{"formula": "Ta₅GaGe₂", "sg": "I4/mcm, No. 140", "xc": "DFT-r2SCAN", "ΔH_f [eV per atom]": -0.42}
{"formula": "MgTi₅B₄N₄", "sg": "R3̄m, No. 166", "xc": "DFT-r2SCAN", "ΔH_f [eV per atom]": -1.41}
{"formula": "ZrAuAl", "sg": "P6̄m2, No. 187", "xc": "DFT-r2SCAN", "remark": "doubtful: the cell's symmetry or starting geometry may have kept it from a lower structure", "ΔH_f [eV per atom]": -0.69}
{"formula": "YTi₂Al₄", "sg": "I4/mmm, No. 139", "xc": "DFT (LDA)", "remark": "doubtful: it includes the strain energy of another functional's geometry", "ΔH_f [eV per atom]": -0.44}